Computed values

Compound & Space group & Functional & Unit cell volume (6 atoms) [Å³] \\
\hline
Ca₃Zn₂Ga & P4/mmm, #123 & rev-vdW-DF2 & 144.0 \\